compound & symmetry & system & method & result & experimental value \\
\hline
Tl₂InBr₃ & R3̄c, No. 167 & - & r2SCAN+rVV10 & Vzz(Br) 3.83 ×10²¹ V/m²; bromine electric field gradient (EFG) asymmetry parameter 0.21; Br NQCC (absolute value) 28.6 MHz; frequency of the uppermost Br NQR line 14.4 MHz & - \\
rock salt SrS & Fm3̄m, No. 225 & - & BEEF-vdW & ΔEf -2.26 eV/atom & formation enthalpy = -452.3 kJ/mol, or -2.344 eV/atom (298 K) \\
Ni3Au2Sn2 & R-3m & - & r²SCAN & ⟨V_Bader⟩(Ni) 12.1 Å^3; ⟨V_Bader⟩(Au) 20.0 Å^3; ⟨V_Bader⟩(Sn) 16.8 Å^3 & - \\
Sr₂Pd₃AgAs₄ & P4̄m2, No. 115 & - & r²SCAN & n(As 4p) per atom summed over filled states 3.9; band center ε_4p − EF of occupied As states -3.33 eV & - \\
La₂Rh₄AgAs₃ & P4̄m2, No. 115 & neutral Ag-on-La antisite defect, 30-atom cell & SCAN+rVV10 & average DOS within approximately ±0.4 eV of the Fermi level 0.494 states/eV per atom & - \\
BaMg₂(PO₄)₂ & R3̄, No. 148 & - & r²SCAN & crystallographic density Dx 3.97 g/cm^3; ΔE vs. competing phases -12 meV/atom; atomization energy per atom 5.66 eV/atom & - \\
Ca₄Pt₃Bi₈ & P4̄m2, No. 115 & - & r2SCAN+rVV10 & DOS at EF with SOC 0.51 per eV per atom & - \\
Cs₂LiAsS₄ & Fddd, No. 70 & - & r2SCAN+rVV10 & ΔE_hull 30 meV/atom; atomization energy per atom 3.37 eV/atom; crystallographic density Dx 3.27 g/cm^3 & - \\